First-principles data

When Zr3SeTe5 (P3m1) (+0.8% biaxial strain in the (0001) plane) is calculated with r2SCAN+D3(BJ), the wavenumber of the lowest-lying optical phonon at the Brillouin zone centre (negative if imaginary) is 19.92 cm⁻¹.
We ran PET-OMat-S (machine-learned potential) on KLa2NbO6 (C2/m) (-1.5% biaxial strain in the (010) plane) and found that its wavenumber of the lowest-lying optical phonon at the Brillouin zone centre (negative if imaginary) is 92.12 cm⁻¹.
When InGa3P3As (Amm2) (+0.5% uniaxial strain along [001]) is calculated with r2SCAN meta-GGA, the wavenumber of the lowest-lying optical phonon at the Brillouin zone centre (negative if imaginary) is 61.59 cm⁻¹.
When NbAs$_{2}$ (niobium arsenide) (C2/m, #12) ((001)-plane biaxial strain: +1.5%, cell clamped out of plane) is calculated with DFT (PBEsol), the wavenumber of the lowest-lying optical phonon at the Brillouin zone centre (negative if imaginary) is 127.9 cm⁻¹.
When A15 V$_{3}$Pt (+1.5% axial strain along [110] at fixed cross-section) is calculated with HSE06 hybrid DFT, the wavenumber of the lowest-lying optical phonon at the Brillouin zone centre (negative if imaginary) is 114.5 cm⁻¹.
We ran DFT (PBEsol) on In$_{3}$AlP$_{2}$As$_{2}$ (Amm2, #38) (+1.5% axial strain along [001] at fixed cross-section) and found that its wavenumber of the lowest-lying optical phonon at the Brillouin zone centre (negative if imaginary) is 44.28 cm⁻¹.
We ran rVV10 on BiBr$_{3}$ (bismuth bromide) (C2/m, #12) and found that its wavenumber of the lowest-lying optical phonon at the Brillouin zone centre (negative if imaginary) is 33.34 cm⁻¹.
We ran r2SCAN meta-GGA on InAlBP$_{3}$ (Pmn2$_{1}$, #31) and found that its wavenumber of the lowest-lying optical phonon at the Brillouin zone centre (negative if imaginary) is 64.48 cm⁻¹, its lattice thermal conductivity at 300 K, averaged over x, y and z is 17.99 W m⁻¹ K⁻¹ and its Tr(κ$_{L}$)/3 at 300 K with zero isotopic mass variance is 18.07 W m⁻¹ K⁻¹.
When ZnMg$_{3}$SeTe$_{3}$ (Pmm2, #25) is calculated with r2SCAN meta-GGA, the wavenumber of the lowest-lying optical phonon at the Brillouin zone centre (negative if imaginary) is 47.00 cm⁻¹, the relative permittivity ε$_{r}$ (electronic contribution, averaged over directions) is 5.403 and the orientationally averaged refractive index in the long-wavelength limit is 2.324.
We ran r2SCAN meta-GGA on Ba2Sr2Zn4Si3Ge (I4mm) and found that its wavenumber of the lowest-lying optical phonon at the Brillouin zone centre (negative if imaginary) is 66.60 cm⁻¹.
When Sc$_{2}$YGaN$_{4}$ (scandium yttrium gallium nitride) (C2/m, #12) is calculated with HISS, the wavenumber of the lowest-lying optical phonon at the Brillouin zone centre (negative if imaginary) is -102.3 cm⁻¹.
We ran r2SCAN meta-GGA on Sr$_{3}$Sc$_{2}$Au$_{2}$O$_{5}$Se$_{2}$ (I4/mmm, #139) and found that its wavenumber of the lowest-lying optical phonon at the Brillouin zone centre (negative if imaginary) is -71.43 cm⁻¹.
We ran DFT (PBEsol) on MgZn$_{2}$Ge$_{3}$As$_{6}$ (C2, #5) and found that its wavenumber of the lowest-lying optical phonon at the Brillouin zone centre (negative if imaginary) is 62.71 cm⁻¹.
We ran DFT (PBEsol) on intermetallic AlNbPt$_{2}$ (P4/mmm, #123) and found that its wavenumber of the lowest-lying optical phonon at the Brillouin zone centre (negative if imaginary) is 86.71 cm⁻¹.
We ran r2SCAN meta-GGA on GaVO4 (I-4) (at 4 GPa) (remark: doubtful: it relaxed to a cell whose proportions differ from the given one's by over 8%) and found that its wavenumber of the lowest-lying optical phonon at the Brillouin zone centre (negative if imaginary) is 149.6 cm⁻¹.
When CuAlSnS4 (I-4) (on the lattice of CuAlSnSe4) is calculated with r2SCAN meta-GGA, the wavenumber of the lowest-lying optical phonon at the Brillouin zone centre (negative if imaginary) is 73.91 cm⁻¹.
We ran HSE06 hybrid DFT on ScGaAl$_{2}$N$_{4}$ (scandium gallium aluminum nitride) (Cmmm, #65) (+1.5% [100] uniaxial strain) and found that its wavenumber of the lowest-lying optical phonon at the Brillouin zone centre (negative if imaginary) is 171.8 cm⁻¹.
When CdCu$_{4}$O$_{5}$ (cadmium copper oxide) (I-4m2, #119) is calculated with DFT (PBEsol), the wavenumber of the lowest-lying optical phonon at the Brillouin zone centre (negative if imaginary) is 44.79 cm⁻¹.
We ran r2SCAN meta-GGA on Ag$_{2}$SbAlTe$_{4}$ (I-4, #82) and found that its wavenumber of the lowest-lying optical phonon at the Brillouin zone centre (negative if imaginary) is 21.45 cm⁻¹.
When Ta3Pt (Pm-3n) is calculated with r2SCAN meta-GGA, the wavenumber of the lowest-lying optical phonon at the Brillouin zone centre (negative if imaginary) is 63.41 cm⁻¹.
When Cd5SSeTe3 (R3m, rhombohedral) (using the Hg5SSeTe3 cell parameters) is calculated with DFT (PBEsol), the wavenumber of the lowest-lying optical phonon at the Brillouin zone centre (negative if imaginary) is 21.41 cm⁻¹.
When MgCdHg$_{2}$S$_{4}$ (magnesium cadmium mercury sulfide) (Pm, #6) is calculated with HSE06 hybrid DFT, the wavenumber of the lowest-lying optical phonon at the Brillouin zone centre (negative if imaginary) is 27.05 cm⁻¹.
We ran PET-OMat-S (machine-learned potential) on intermetallic Rh$_{10}$SnPb (C2/m, #12) (+2% [100] uniaxial strain) and found that its wavenumber of the lowest-lying optical phonon at the Brillouin zone centre (negative if imaginary) is 74.12 cm⁻¹.
When Pb2MgSnTe4 (R3m) is calculated with r2SCAN meta-GGA, the wavenumber of the lowest-lying optical phonon at the Brillouin zone centre (negative if imaginary) is 34.08 cm⁻¹.